First-principles data

hexagonal Ir₅B₄ (P6₃/mmc) / PBEsol / conventional cell volume (Z = 2) 198.3 Å³ / volume per atom 11.02 Å³
IrCo5 (Cm) / PBEsol / volume of the unit cell (Z = 2) 133.6 Å³
cubic InKFr₂Cl₆ (Fm3̄m) / HSEsol / unit cell volume (40 atoms) 1304 Å³
In3AlP3Sb (Cm) / SCAN / unit cell volume 419.8 Å³ / number of atoms in the cell 16 / volume per atom 26.23 Å³